{"compound": "AlNiZr", "space_group": "P-62m", "method": "PET-OMAD, quasi-harmonic to first order, at constant pressure (on a structure that the potential relaxed and DFT didn't)", "constant-pressure heat capacity at 300 K from a machine-learning potential [J/(mol K)]": 70.5}
{"compound": "Pt", "method": "DFT (PBEsol)", "mean coefficient of linear thermal expansion at T = 300 K [ppm/°C]": 8.273, "overall Grueneisen parameter (T = 300 K)": 2.572, "heat capacity at constant pressure (300 K) [J/(mol K)]": 25.79, "absolute entropy at 298.15 K [J/(mol K)]": 40.69, "experiment": "linear thermal expansion coefficient = 8.9 10⁻⁶/K (298 K, bulk), Grüneisen parameter = 2.54 (derived from expansion, compressibility and heat capacity), heat capacity = 25.4 J/(mol K) (face centered cubic, 298 K), standard entropy = 41.63 J/(mol K) (fcc, 298 K)"}
{"compound": "L12 Al3Hf", "method": "PBEsol, quasi-harmonic to first order, at constant pressure", "isobaric heat capacity Cp at 300 K (PBEsol) [J/(mol K)]": 92.8}
{"compound": "BTa3Te3", "space_group": "P63/m", "system": "element: Te", "method": "a learned potential, harmonic, at constant volume, on a structure that the potential relaxed and DFT didn't", "harmonic phonon heat capacity at 298 K calculated with a machine-learned potential [J/(mol K)]": 161.0}